- CoBe [Pm-3m]: r²SCAN C_abs/V of a small sphere in water (400–700 nm) 17 μm²/μm³, C_abs/V of a small sphere in water (700–1350 nm) 7.2 μm²/μm³
- ThCu2Sn2 [#129]: r²SCAN nearest-neighbour bond length d(Cu–Sn) 2.49 angstrom, nearest-neighbour bond length d(Th–Sn) 3.35 angstrom
- RbIn5S8 [#12], Ba dopant on a Rb site, growth conditions most conducive to defect formation: r2SCAN with HSE06 band edges defect formation energy at the valence band maximum (q = +1) -1.18 eV, defect formation energy at the valence band maximum (q = 0) 1.14 eV
- P4/mmm MnIr(110) on top of F-43m CuBr(110): r2SCAN+rVV10 (remark: this method failed a lab check: work of separation) work of interfacial separation 2.20 J m-2
- MnRhVSe4 [P1]: r²SCAN energy above hull (E_hull) 42 meV/atom, energy of cohesion 4.12 eV/atom, ρ 6.26 g/cm³
- SmCu2Ge2 [#139]: r²SCAN PDOS(E_F) of samarium 5d orbitals per eV per atom of Sm 0.39, PDOS(E_F) of copper 3d orbitals per eV per atom of Cu 0.088, PDOS(E_F) of germanium 4s orbitals per eV per atom of Ge 0.019, PDOS(E_F) of germanium 4p orbitals per eV per atom of Ge 0.24
- La2YO3 [#164], -1.2% equibiaxial strain in (0001): r²SCAN density of states N(E) averaged over approximately E_F ± 0.2 eV 0.466 states/eV per atom, energy difference ΔE with respect to the unstrained lattice 2.218 meV/atom, mean in-plane stress (negative in compression) -1.938 GPa
- Ti4MnBi2 [#140]: PET-OMat-S (machine-learned potential) mean atomic volume 20.0 A^3/atom
- ordered Zr0.5Ti0.5O2 [#5]: r²SCAN magnetic moment per atom 0.00 μ_B/atom
- MgRu30Zn4Si [#2]: r²SCAN mean atomic volume 13.7 A^3/atom
- C2/m Al2O3(100)/I-42d MgSiAs2(100) heterointerface: r2SCAN+rVV10 with HSE06 band edges ΔE_v (Al2O3 relative to MgSiAs2) -4.21 eV, ΔE_c (Al2O3 relative to MgSiAs2) 0.671 eV
- Pm-3m PrCd(110) on top of R3m BaTiO3(11-20): r2SCAN+rVV10 shortest nearest-neighbor distance across the interface 2.40 angstrom, interfacial dipole -0.18 eV